Calculated properties

Al$_{2}$ScLaO$_{6}$ in I$\bar{4}$2m, tetragonal by SevenNet-0+D3(BJ) (machine-learned potential) → cell volume (20 atoms) 203.5 Å³, volume per atom 10.18 Å³
Ga$_{2}$Sb$_{2}$NP$_{3}$ in P3m1, trigonal by DFT (PBEsol) → cell volume (8 atoms) 172.1 Å³, volume per atom 21.51 Å³
Pd$_{4}$Ir$_{4}$Ge in I4/mmm, tetragonal by DFT (r2SCAN) → cell volume 260.6 Å³, number of formula units Z 2, volume per atom 14.48 Å³
Rh3ReAs4 in Pm by DFT (r2SCAN) → cell volume (8 atoms) 125.3 Å³
Ga$_{2}$Tl$_{2}$S$_{3}$Se in R3m, rhombohedral by SevenNet-l3i5+D3(BJ) (machine-learned potential) → cell volume (hexagonal axes, 24 atoms) 681.9 Å³
Be$_{2}$CuNi$_{6}$ in Immm, orthorhombic by DFT (r2SCAN) → cell volume 179.6 Å³, number of formula units Z 2
NiZrSi$_{2}$ in Pmn2$_{1}$, orthorhombic by DFT (PBE) → cell volume (8 atoms) 115.9 Å³
Mo3NbS8 in Pmm2 by PBE+D3(BJ) → cell volume (12 atoms) 210.0 Å³
WVGe$_{4}$ in C2/m, monoclinic by N12 → cell volume 173.3 Å³, number of formula units Z 2
PtIr in Pm$\bar{3}$m, cubic by DFT (PBE) → cell volume (Z = 1) 30.77 Å³, volume per atom 15.39 Å³
Sc$_{2}$MgO in R$\bar{3}$m, rhombohedral by BLYP → cell volume (hexagonal axes, Z = 3) 214.0 Å³
PbAu$_{2}$PSb in Amm2, orthorhombic by SevenNet-0 (machine-learned potential) → cell volume (Z = 4) 528.2 Å³, volume per atom 26.41 Å³
CaYCu2Ge2 in P-3m1 by hybrid DFT (HSE06) → cell volume 118.9 Å³, number of atoms in the cell 6
Ga$_{6}$P$_{4}$AsSb in P3m1, trigonal by DFT (r2SCAN) → cell volume 264.0 Å³, number of atoms in the cell 12
ZrMgLa$_{2}$O$_{6}$ in Fm$\bar{3}$m, cubic by DFT (r2SCAN) → cell volume (40 atoms) 520.8 Å³, volume per atom 13.02 Å³
Li$_{2}$Na$_{2}$Se$_{3}$O in P3m1, trigonal by DFT (PBE) → cell volume 164.0 Å³, number of formula units Z 1
PdInAu2Sn2 in R3m by hybrid DFT (HSE06) → cell volume (hexagonal axes, 18 atoms) 405.8 Å³
Co$_{7}$Fe in P$\bar{6}$m2, hexagonal by DFT (PBEsol) → cell volume (8 atoms) 83.73 Å³
TiCdTeO$_{6}$ in P312, trigonal by MACE-MPA-0+D3(BJ) (machine-learned potential) → cell volume 111.4 Å³, number of formula units Z 1
NpIBr₆ in No. 12 by r2SCAN+rVV10 → cell volume (16 atoms) 627.4 Å³
Al$_{2}$Ru in I4/mmm, tetragonal by MACE-MPA-0 (machine-learned potential) → cell volume (Z = 2) 82.72 Å³, volume per atom 13.79 Å³
Mo$_{2}$Mn$_{2}$NaO$_{10}$H$_{3}$ in C2/m, monoclinic by r2SCAN+rVV10 → cell volume 413.6 Å³, number of atoms in the cell 36
scandium niobate in I4$_{1}$/a, tetragonal by vdW-DF → cell volume 278.9 Å³, number of atoms in the cell 24
Pb2Si in Fm-3m by SCAN → cell volume 345.0 Å³, number of formula units Z 4